DFT-PBEsol predicts that Sc3Zr3FeInBi (P-6) has a unit-cell volume of 191.9 Å³ and a number of formula units Z of 1.
r²SCAN+rVV10 predicts that Ag2PbO2 (C2/c) has a unit-cell volume of 341.8 Å³ and a number of formula units Z of 4.
DFT (r2SCAN) predicts that MoCo4 (C2/m) has a unit-cell volume (10 atoms) of 115.8 Å³.
rVV10 gives thorium disilicide (ThSi2) (P6/mmm) a unit-cell volume (3 atoms) of 62.85 Å³.
MACE-MPA-0 (machine-learned potential) gives alpha-tin (Fd-3m) a unit-cell volume (8 atoms) of 286.4 Å³ and a volume per atom of 35.80 Å³.
PET-OMat-S+D3(BJ) (machine-learned potential) gives calcium titanium oxide (CaTiO3) (P4mm) a unit-cell volume (Z = 1) of 59.27 Å³.
SOGGA predicts that CdZn3S3Se (R3m) has a unit-cell volume (hexagonal axes) of 506.8 Å³, a number of formula units Z of 3 and a volume per atom of 21.12 Å³.
hybrid DFT (HSE06) predicts that Ir2CuZn (P4mm) has a unit-cell volume (4 atoms) of 54.30 Å³.